First-principles data

BaVO2(SeO3)F (010) surface (space group #61), top layer F, then Ba, from the bulk band edges
functional: HSE06
surface electron affinity: 2.4 eV

SrEuBr4 (space group #10)
functional: r2SCAN+rVV10
volume: 35 Å³ per atom

CaPt (space group #194)
functional: r²SCAN
plasma frequency: 4.46 eV
rms Fermi velocity: 7.35 ×10⁵ m/s
resistivity times mean free path: 19.5 ×10⁻¹⁶ Ω m²
lowest plasma frequency: 2.98 eV
highest plasma frequency: 6.47 eV
resistivity times mean free path along best axis: 10.2 ×10⁻¹⁶ Ω m²

ZnIn2Te4 (space group P-42m)
functional: HSE06
electronic permittivity: 8.35
refractive index: 2.89
birefringence: 0.009
reflectance below the gap: 0.236
electronic polarisability: 39.7 Å³ per formula unit

chalcopyrite CuInS2, n-type conduction
functional: HSE06 with spin–orbit coupling
highest power factor over relaxation time (300 K): 1.5 ×10¹⁰ W/(m K² s)
highest power factor over relaxation time (600 K): 4.1 ×10¹⁰ W/(m K² s)
highest power factor over relaxation time (900 K): 7.3 ×10¹⁰ W/(m K² s)

Sr7Sn(BO3)6 (space group #148), evaluated at temperature T = 300 K
functional: r²SCAN
lattice thermal conductivity within one 100 nm grain (a): 1.0 W/(m K)
lattice thermal conductivity within one 100 nm grain (b): 1.0 W/(m K)
lattice thermal conductivity within one 100 nm grain (c): 1.2 W/(m K)

Ba2AuZn6Al (space group #12)
functional: r²SCAN
resistivity times mean free path along worst axis: 35.2 ×10⁻¹⁶ Ω m²

GaGeSe (space group #166)
functional: HSE06 with spin–orbit coupling
undoped Seebeck coefficient (600 K): -406 μV/K
undoped Seebeck coefficient (900 K): -286 μV/K

InN, S_N
functional: r2SCAN with HSE06 band edges
remark: further charges may be stable; Its formation energy is below zero at every Fermi level, so either the crystal takes up this defect in bulk, or a competing phase that would limit it isn't listed
transition level above valence band (+1/0): 0.67 eV
transition level below conduction band (+1/0): 0.00 eV

MgSn (space group #166)
functional: r²SCAN
states at the Fermi level per eV per atom of its element (Sn 5s): 0.061
states at the Fermi level per eV per atom of its element (Sn 5p): 0.37

ordered TiTaSi0.25Ge0.75 (space group #38), biaxially strained by -1.2% in the (100) plane
functional: r²SCAN
lowest optical phonon at the zone centre (negative if imaginary): -46.13 cm⁻¹

Tb6C3Se2 (space group #12)
functional: r²SCAN
volume: 22 Å³ per atom

Zr12Mn2CuAu (space group #65)
functional: r²SCAN
density of states within about 0.4 eV of the Fermi level: 0.984 states/eV per atom
energy of mixing from Zr6MnAu and Zr6MnCu in the Cmmm structure: 3.511 meV/atom

LiMgVO4 (space group #74)
functional: r2SCAN+U
net moment: 0.0 μB per atom

Rb2Pu3MoO12 (space group #5)
functional: r²SCAN
energy of formation: -2.6 eV per atom

ordered In0.4Ga0.2Al0.4Sb (space group #44)
functional: mTASK
computed band gap: 1.2 eV

CsPmIn2Br6 (space group #146)
functional: r2SCAN+rVV10
volume: 39 Å³ per atom

Rb2MgH4 (space group #62), n-type conduction
functional: r2SCAN with spin–orbit coupling
Seebeck coefficient at 600 K (doping 1e+18 per cm³): -649 μV/K
Seebeck coefficient at 600 K (doping 1e+19 per cm³): -450 μV/K
Seebeck coefficient at 600 K (doping 1e+20 per cm³): -253 μV/K
Seebeck coefficient at 600 K (doping 1e+21 per cm³): -74 μV/K

Sr2ZnGa (space group #123)
functional: r²SCAN
field gradient Vzz (Sr): -0.57 ×10²¹ V/m²
field gradient's asymmetry (Sr): 0.00
quadrupole coupling size (Sr): 4.21 MHz
highest NQR line (Sr): 0.702 MHz
field gradient Vzz (Zn): 1.07 ×10²¹ V/m²
field gradient's asymmetry (Zn): 0.00

MgPt3In5 (space group C2/c)
functional: r²SCAN
plasma frequency: 5.88 eV
rms Fermi velocity: 8.63 ×10⁵ m/s
resistivity times mean free path: 13.1 ×10⁻¹⁶ Ω m²
lowest plasma frequency: 5.65 eV
highest plasma frequency: 6.16 eV
resistivity times mean free path along best axis: 12.0 ×10⁻¹⁶ Ω m²

HfRuPtGa (space group #119)
functional: r²SCAN
mean Bader charge (Hf): 1.76 e
mean Bader charge (Ru): -0.78 e
mean Bader charge (Pt): -1.36 e
mean Bader charge (Ga): 0.38 e

BaReH9 (space group P63/mmc)
functional: r2SCAN shifted to the HSE06 gap
refractive index at long wavelengths: 1.92
electronic permittivity: 3.69
refractive index at 589 nm: 1.96
birefringence at long wavelengths: 0.047
birefringence at 589 nm: 0.053
Abbe number: 34

SnWO4 (space group Pnna), interstitial Co
functional: the study of a defect (r2SCAN, against HSE06's band edges)
defect's formation energy in mid-gap, under the growth that favours it: 0.61 eV
interstitial's formation energy in mid-gap, from its element: 0.61 eV

YP5 (space group #11)
functional: r2SCAN with spin–orbit coupling
remark: The undoped crystal's own electrons and holes change the coefficient by 10 μV/K or more up to 10¹⁹ per cm³ at 600 K and up to 10²⁰ at 900 K, and the second set's often at heavier doping and lower temperature too. Those values, of which some even have their sign reversed, hang on the gap, and on giving electrons and holes the same relaxation time. r2SCAN usually makes a gap too narrow. HSE06 gives these bands a gap of 0.70 eV
undoped carriers of each sign (300 K): 2.5e+16 per cm³
undoped carriers of each sign (600 K): 1.8e+18 per cm³
undoped carriers of each sign (900 K): 1.1e+19 per cm³

PbCl3 (space group #225)
functional: HSE06
volume: 39 Å³ per atom

La2Pd (space group Pnma), interstitial H
functional: r²SCAN
binding energy of one added H atom: 0.75 eV
volume that one added H atom takes up: 6.4 Å³
change of the cell's net moment with one H atom added: 0.00 μB

LiBa2Ag3Sb4 (space group P-4m2)
functional: r2SCAN+rVV10
interband ε2 (3 eV): 13
interband ε2 (5 eV): 6.8

MgAl2O4 spinel (space group #227)
functional: r²SCAN
mean linear thermal expansion at 300 K: 5.7 ppm/K
mean linear thermal expansion from 300 to 1000 K: 7.8 ppm/K
fully quasi harmonic thermal expansion at 300 K: 5.8 ppm/K
mean Gruneisen parameter at 300 K: 1.15
thermal pressure at 300 K: 3.3 MPa/K
zero point swelling: 0.95 % of volume
observed: linear thermal expansion coefficient 7.6 10⁻⁶/K (spinel), Grüneisen parameter 1.4 (spinel, high-temperature limit)

CsKHgBr4 (space group P21/m)
functional: r2SCAN+rVV10
electron density of states mass: 0.56 m_e
effective density of conduction states at 300 K: 1.1e+19 per cm³
distance to the next conduction band: 0.53 eV
hole mass: 1.2 m_e
hole density of states mass: 3.9 m_e
effective density of valence states at 300 K: 2e+20 per cm³

cubic ZnS (110) with an orthorhombic Au2O3 (010) overlayer
functional: r2SCAN+rVV10
work of separation: 2.41 J/m²
shortest distance across: 1.97 Å
interface dipole: 0.30 eV

RbPu2F7 (space group #65)
functional: r2SCAN+U
energy above hull: 82 meV/atom
density: 5.86 g/cm³

CaMg3SiN4 (space group #88), v_Ca, in the growth regime where the defect forms most readily
functional: r2SCAN with HSE06 band edges
remark: further charges may be stable
formation energy with Fermi level in mid gap: 2.31 eV